Computed values

Task: estimate the LDA result for CdZnTe2 (P3m1).
Answer: volume of the conventional unit cell 118.3 Å³ and number of formula units Z 1

Q: What does PET-OMat-S (machine-learned potential) give for BiV3Sb (R-3m)?
A: The volume of the conventional unit cell (hexagonal axes) is 552.8 Å³ and the number of formula units Z is 6.

Q: What does HSE give for BaCuSn2 (R-3m)?
A: The volume of the conventional unit cell (hexagonal axes, Z = 3) is 339.0 Å³ and the volume per atom is 28.25 Å³.

Task: estimate the r²SCAN result for Na3Ga3SiSe8 (P4/nbm).
Answer: volume of the conventional unit cell (Z = 2) 750.0 Å³

Q: What does WC give for SnGa2Y3Ge (Cm)?
A: The volume of the conventional unit cell (Z = 2) is 319.7 Å³.

Task: estimate the r²SCAN result for Cu2Sc5Te (I4/mcm).
Answer: volume of the conventional unit cell (32 atoms) 654.7 Å³ and volume per atom 20.46 Å³

Q: What does PBE+U give for RbNiBO3 (P212121)?
A: The volume of the conventional unit cell is 342.7 Å³, the number of atoms in the cell is 24 and the volume per atom is 14.28 Å³.

Task: estimate the GGA-PBE result for Al7P3Sb4 (Imm2).
Answer: volume of the conventional unit cell (28 atoms) 724.1 Å³

Task: estimate the HSE06+D3 result for SbAsS3 (Pnma).
Answer: volume of the conventional unit cell 442.6 Å³, number of atoms in the cell 20 and volume per atom 22.13 Å³

Q: What does r²SCAN give for AuK2Rb2Br2Cl (P2/m)?
A: The volume of the conventional unit cell is 302.9 Å³ and the number of formula units Z is 1.

Q: What does GGA-PBE give for B1 lead(II) selenide?
A: The volume of the conventional unit cell (Z = 4) is 239.6 Å³.

Q: What does HSE06+D3 give for GaSeS (P-1) (remark: doubtful)?
A: The volume of the conventional unit cell (6 atoms) is 139.8 Å³.

Q: What does r²SCAN give for MgSr5 (P4/mmm)?
A: The volume of the conventional unit cell is 301.3 Å³ and the number of formula units Z is 1.

Task: estimate the GGA-PBEsol result for Al3BAs4 (R3m).
Answer: volume of the conventional unit cell (hexagonal axes) 495.3 Å³ and number of atoms in the cell 24

Task: estimate the r²SCAN result for ThCF (C2/m).
Answer: volume of the conventional unit cell 187.9 Å³ and number of formula units Z 4

Task: estimate the r²SCAN result for ZrSnB2O6 (R-3).
Answer: volume of the conventional unit cell (hexagonal axes, 30 atoms) 364.5 Å³

Task: estimate the r²SCAN result for Na3SbSeS3 (R3m).
Answer: volume of the conventional unit cell (hexagonal axes) 577.0 Å³ and number of atoms in the cell 24

Task: estimate the r2SCAN+rVV10 result for OsGd2 (P21/m).
Answer: volume of the conventional unit cell 287.4 Å³ and number of atoms in the cell 12

Q: What does GGA-PBE give for Ta2NbCN2 (Cm)?
A: The volume of the conventional unit cell is 282.5 Å³ and the number of atoms in the cell is 24.

Q: What does MACE-MPA-0 (machine-learned potential) give for NbHfPbBaO6 (P42/mmc)?
A: The volume of the conventional unit cell (20 atoms) is 288.8 Å³.

Q: What does GGA-PBEsol give for beta-tin (I41/amd)?
A: The volume of the conventional unit cell (4 atoms) is 106.7 Å³ and the volume per atom is 26.68 Å³.

Q: What does HSE give for Ga2AlAsSb2 (I-4m2)?
A: The volume of the conventional unit cell is 259.6 Å³ and the number of atoms in the cell is 12.

Q: What does r2SCAN+U give for Ni2NaTeO6 (C2)?
A: The volume of the conventional unit cell is 259.6 Å³, the number of atoms in the cell is 20 and the volume per atom is 12.98 Å³.

Q: What does r²SCAN give for Fe14InGe (P4/mmm)?
A: The volume of the conventional unit cell (16 atoms) is 201.9 Å³.